{"formula": "Ru-Rh compound RuRh3", "sg": "Pmmm, no. 47", "xc": "DFT (LDA)", "cell volume V [Å³]": 52.88, "number of formula units Z": 1}
{"formula": "ordered Ge0.625Si0.375", "sg": "R3m, no. 160", "xc": "Tersoff (force field)", "cell volume V (hexagonal axes) [Å³]": 518.4, "number of atoms in the cell": 24}
{"formula": "CdZn4S4Te", "sg": "R3m", "xc": "DFT-PBEsol", "cell volume V (hexagonal axes) [Å³]": 658.0, "number of atoms in the cell": 30}
{"formula": "lead titanium oxide Pb2TiO4", "sg": "Pnma, no. 62", "xc": "DFT (r2SCAN)", "cell volume V [Å³]": 498.1, "number of formula units Z": 4}
{"formula": "SrCaSb", "sg": "I4/mmm", "xc": "DFT (r2SCAN)", "cell volume V [Å³]": 415.0, "number of atoms in the cell": 12}
{"formula": "Cd3AsCl3", "sg": "Pm, no. 6", "xc": "DFT-PBEsol", "cell volume V [Å³]": 219.8, "number of atoms in the cell": 7}
{"formula": "CaZnOS", "sg": "P63mc, no. 186", "xc": "DFT (r2SCAN)", "cell volume V [Å³]": 138.1, "number of formula units Z": 2}
{"formula": "NbSe2I2", "sg": "C2/m, no. 12", "xc": "rev-vdW-DF2", "cell volume V (20 atoms) [Å³]": 616.7}